| Compound | Space group | Case | Method | Result | observed |
|---|---|---|---|---|---|
| Bi1 In4 Sn2 | R-3m | - | DFT (r2SCAN) | lightness (L*) 94; color coordinate a* 1; b* coordinate in CIELAB colour space 0.00; chroma (C*ab) 1 | - |
| Ba3RhAs3 | C2/m | - | DFT (r2SCAN) | formation energy per atom -1.13 eV per atom | - |
| C2 Pt1 Ta4 | Cmcm | - | DFT (r2SCAN) | DOS at EF 0.36 per eV per atom | - |
| Cs1 F5 K2 Rb2 | C2/m | [001] axis strained uniaxially by -1% | HSE06+BSE | binding energy of the first direct exciton 1.299 eV; energy of the first bright exciton 6.478 eV; index of refraction n at a wavelength of 589 nm accounting for electron-hole attraction 1.498 | - |
| S2 Zr1 | P63mc | ε_biax = +1% in the (0001) plane, all other strains zero | SCAN+rVV10 | theoretical band gap Eg 1.36 eV | unstrained S2 Zr1 (P-3m1): band gap = 1.82 eV |
| EuSn3 | Pm-3m | - | DFT (r2SCAN) | R at λ = 450 nm 75 %; R at λ = 550 nm 79 %; R at λ = 633 nm 77 %; R at λ = 650 nm 77 % | - |
| FeSi-type RuGe | - | [001] axis strained uniaxially by -3% | DFT (LDA) | lowest zone-centre optic mode frequency (negative when imaginary) 112.7 cm⁻¹ | - |
| Mn2 Ni1 Pd1 Rh4 | Cmmm | fixed Ti2Rh4NiPd cell | DFT (PBEsol) | mean nearest-neighbor separation 2.613 angstrom; average distance from the Mn site to its 12 nearest neighbors 2.670 angstrom | - |